DFT results

With r2SCAN+U, we obtain for trigonal Mn2O6Zn (space group #162) (for T = 600 K) (remark: metallic, and in good metals electrons carry most of the heat; the lattice part leaves out scattering by electrons, so may be too high) an a-axis lattice thermal conductivity of 4.1 W/mK, a lattice thermal conductivity along [010] of 4.1 W/mK and a LTC along the c-axis of 2.0 W/mK.
With DFT (r2SCAN), we obtain for B6As (space group R-3m) (at 300 K) a lattice thermal conductivity of 140 W/mK, a kL (no isotope scattering) of 150 W/mK, a lattice thermal conductivity at a crystallite size of 100 nm of 31 W/mK, a lattice thermal diffusivity (D_lat) of 63 mm²/s, a volumetric heat capacity at constant volume of 2.21 MJ/(m³ K) and a heat-capacity-weighted anharmonic linewidth-to-frequency ratio in percent of 0.18. As measured, it has a thermal conductivity of 1.2 W/(cm K) (boron carbide type, rhombohedral, 300 K, crystal orientation not reported).
With DFT (r2SCAN), we obtain for BaGa2O4 (space group Cmc21) (at 600 K) a lattice thermal conductivity of 1.4 W/mK, a kL (no isotope scattering) of 1.4 W/mK, a lattice thermal conductivity at a crystallite size of 100 nm of 1.2 W/mK, a lattice thermal diffusivity (D_lat) of 0.57 mm²/s, a volumetric heat capacity at constant volume of 2.52 MJ/(m³ K) and a heat-capacity-weighted anharmonic linewidth-to-frequency ratio in percent of 5.3.
Calculations on orthorhombic CoGeNa2O4 (space group #31) (for T = 600 K) with r2SCAN+U yield an a-axis lattice thermal conductivity of 6.3 W/mK, a lattice thermal conductivity along [010] of 3.0 W/mK and a LTC along the c-axis of 4.5 W/mK.